DFT results

compound & symmetry & functional & volume of the unit cell (hexagonal axes) [Å³] & number of formula units Z \\
\hline
Sr$_3$MgSi$_8$ & R32 & r2SCAN meta-GGA & 804.5 & 3 \\